Simulation summary

Task: estimate the HSE06 result for Ti4Pd3PtGe4 (P-43m).
Answer: mixing enthalpy with respect to F-43m TiPtGe and F-43m TiPdGe 1.315 meV atom⁻¹